Simulation summary

| Formula | Space group | Theory | Result |
|---|---|---|---|
| Ta₂ZnAl | Amm2, No. 38 | HSE06 | volume of the unit cell 130.6 Å³; number of atoms in the cell 8; volume per atom 16.32 Å³ |
| SrAlGeBO6 | P21/c | r²SCAN | conventional cell volume (Z = 4) 412.0 Å³ |
| Li₂PbO₂ | I4/mmm, No. 139 | r²SCAN | cell volume 111.4 Å³; number of formula units Z 2 |
| YPt2Cu3 | Imm2 | r²SCAN+SOC | unit-cell volume 189.2 Å³; number of atoms in the cell 12 |
| chromous chloride | Pnnm, No. 58 | r²SCAN+U | volume of the conventional unit cell (6 atoms) 140.9 Å³; volume per atom 23.48 Å³ |
| LiCa₂AgCl₆ | R3, No. 146 | PBEsol | volume of the conventional unit cell (hexagonal axes) 710.8 Å³; number of atoms in the cell 30 |
| SnSiO₄ | I4₁/amd, No. 141 | rigid-ion Morse (force field) | unit-cell volume 258.0 Å³; number of formula units Z 4 |
| HfTaC₂ | R3̄m, No. 166 | HSE06 | cell volume (hexagonal axes) 140.0 Å³; number of formula units Z 3 |
| KRu₁₁O₄₄(IO₃) | P1, No. 1 | optB86b-vdW | conventional cell volume 952.8 Å³; number of atoms in the cell 60 |
| LiYRhSb | F4̄3m, No. 216 | SevenNet-0 (machine-learned potential) | volume of the unit cell (16 atoms) 296.8 Å³ |
| Cs₂TeCl₄Br₂ | I4/mmm, No. 139 | LAK | unit cell volume (Z = 2) 606.2 Å³ |
| LaZn₃ | Cmcm, No. 63 | PBE | volume of the conventional unit cell 343.7 Å³; number of formula units Z 4 |
| palladium monocarbide | P1, No. 1 | r²SCAN+rVV10 | volume of the unit cell (80 atoms) 964.0 Å³; volume per atom 12.05 Å³ |
| Ti₃VC₂N₂ | Cm, No. 8 | GFN1-xTB (tight binding) | unit cell volume 143.2 Å³; number of formula units Z 2 |
| α-bismuth tetratitanate | - | r²SCAN | volume of the conventional unit cell (68 atoms) 836.4 Å³ |
| Y₂CoRh₂Ge | C2/m, No. 12 | HSE12 | cell volume (12 atoms) 202.0 Å³ |
| ZrSi5C3Ge3 | P3m1 | PBE | volume of the conventional unit cell (12 atoms) 182.9 Å³ |
| CdLuAlSe3Te | P1 | PBEsol | unit cell volume (Z = 1) 204.6 Å³; volume per atom 29.23 Å³ |
| Nb₃Mo₁₃ | Amm2, No. 38 | r²SCAN | unit-cell volume 512.8 Å³; number of formula units Z 2 |
| LaRuIrGa₂ | I4̄m2, No. 119 | MACE-MPA-0 (machine-learned potential) | unit-cell volume (Z = 2) 193.6 Å³ |
| NbRu₃H | Pm3̄m, No. 221 | r²SCAN | unit cell volume 59.95 Å³; number of atoms in the cell 5 |
| CrWMn₂Rh₁₂ | I4/mmm, No. 139 | PBEsol | unit-cell volume 427.4 Å³; number of formula units Z 2; volume per atom 13.36 Å³ |
| TaAgZn2 | P4mm | HSE12 | unit cell volume (Z = 1) 63.80 Å³ |
| Hf₃NbZn₄ | P4/mmm, No. 123 | r²SCAN | volume of the conventional unit cell 137.9 Å³; number of atoms in the cell 8 |